Calculated properties

CdBeSi2P4 in I-4, No. 82, Si vacancy, Wyck. 2b, frac. coords. 0 0 0.5 | r2SCAN with HSE06 band edges | zero-phonon line for electron capture in charge state +2: 1.37 eV | Franck–Condon shift for electron capture at charge +2: 0.46 eV | avg. phonon energy (e⁻ capture at q = +2): 23 meV | classical electron capture barrier ΔE_b (initial charge +2): 0.44 eV | vertical emission energy for radiative electron capture by the +2 state: 0.90 eV | emission linewidth at 300 K for electron capture by the +2 charge state: 0.38 eV
MoN in P6_3/mmc, No. 194, evaluated at temperature T = 300 K | DFT (r2SCAN) | cubic anharmonic force as a percentage of the harmonic force at classical thermal displacements: 14 | % of heat-carrying phonon scattering from 4ph processes: 11 | tunnelling contribution as a percentage of thermal conductivity: 1
CrIn2TeO8 in Cmmm, No. 65 | DFT (r2SCAN) | d_NN(Cr–O): 1.83 Å | d_NN(Te–O): 1.90 Å | d_NN(In–O): 2.11 Å
In3Ir2Zr3 in P-62m, No. 189 | DFT (r2SCAN) | avg. Im ε_inter for λ from 800 to 2500 nm: 42
GaCo2Sm6 in Immm, No. 71 | DFT (r2SCAN) | elastic modulus c44: 23.1 GPa | elastic modulus c55: 18.4 GPa | elastic modulus c66: 25.0 GPa
hexagonal NbSe2(0001)/tetragonal CsN3(112) interface | r2SCAN+rVV10 with HSE06 band edges (remark: this method failed a lab check: a barrier's change between two metals on one substrate) | n-type barrier height: 4.84 eV | p-type barrier height: 0.565 eV
ordered Cd0.6Zn0.4Te in Cm, No. 8, +1.6% biaxial strain parallel to (100) | bond-order (force field) | E(ε) − E(0): 3.690 meV/atom | mean in-plane stress (negative in compression): 1.170 GPa
PuCe5P6 in C2/m, No. 12 | DFT (r2SCAN) | volume per atom: 25.7 Å^3/atom
RhLa2CaO6 in R-3, No. 148 | SevenNet-0 (machine-learned potential) | E_form: -2.57 eV/atom
LiGdMg2 in I4/mmm, No. 139 | DFT (PBEsol) | longitudinal acoustic velocity (polycrystalline average): 3.521 km/s | transverse acoustic velocity v_T in polycrystalline form: 1.736 km/s | elastic Debye temperature θ_D: 201.1 K
ScZr4Cd in Cmmm, on the lattice of ScZr4In | PET-MAD-S 1.6 (machine-learned potential) (remark: without LO-TO splitting) | highest Γ-point phonon frequency: 189 cm⁻¹
Ag3Cu in P-6m2 | hybrid DFT (HSE06) (remark: doubtful) | average DOS within approximately ±0.4 eV of the Fermi level: 0.269 states/eV per atom
Hf3Zr3AlSb2 in P-62m | DFT (r2SCAN) | Fermi-level DOS projected onto Hf 5d orbitals (per eV per Hf atom): 0.39 | Fermi-level DOS projected onto Zr 4d orbitals (per eV per Zr atom): 0.33 | Fermi-level DOS projected onto Al 3p orbitals (per eV per Al atom): 0.052 | Fermi-level DOS projected onto Sb 5s orbitals (per eV per Sb atom): 0.002 | Fermi-level DOS projected onto Sb 5p orbitals (per eV per Sb atom): 0.046
Cr4NaN4 in I4/m, No. 87, double counting: fixed, bands: r2scan, kelvin: 600 | r2SCAN+DMFT at 600 K with a fixed double counting | relative DMFT spectral weight of the magnetic ions at the poorer gap edge (taken as 0 for no gap or a gap set by a wide band): 0.00 %
Ni5Mn in P-62m, No. 189 | DFT (r2SCAN) | magnetic moment on the manganese atom: 3.52 μ_B
SnHgBeSe4 in I-4, No. 82 | DFT (PBEsol) | E_form: -0.40 eV/atom
MgSrBaS3 in Pnma, No. 62 | r2SCAN+rVV10 (remark: without LO-TO splitting) | highest Γ-point phonon frequency: 395 cm⁻¹
TiAlGe in P-62m | DFT (PBEsol) | bulk modulus B_0: 121 GPa
Ba2Y2CuPtO8 in Pnma | r2SCAN+U | Weiss temperature θ_W: 1.6 K
V2Y2O7 in Fd-3m, No. 227, at 1.5 GPa | DFT (r2SCAN) | electron spin polarization in an energy window around E_F: 100 % | maximum spin magnetic moment on a single atom: 1.057 μ_B
Nb7Ru6B8 in P6/m, (11-20) surface, ending in Nb (out of NbB) over Nb, B (out of NbB) and Ru | DFT (r2SCAN) | displacement of surface niobium atoms away from the middle of the slab: -0.30 Å
Fe2VNb in P4/mmm, No. 123 | OFR2 (remark: doubtful: it includes the strain energy of another functional's geometry) | E_form: -0.10 eV/atom
gibbsite AlO3H3 in P2_1/c, No. 14 | r2SCAN+rVV10 | B/G: 2.26 | longitudinal sound velocity v_L: 6.37 km/s | transverse acoustic velocity: 3.36 km/s | average elastic wave velocity v_m: 3.76 km/s | θ_D: 575 K | minimum lattice thermal conductivity κ_min: 1.9 W/mK
Cu3P4S3I3 in Pnma, No. 62 | r2SCAN+rVV10 | hull distance: 16 meV/atom | cohesion energy: 3.31 eV/atom | density ρ: 3.94 g/cm^3 | formation energy per atom including spin-orbit coupling: -0.214 eV/atom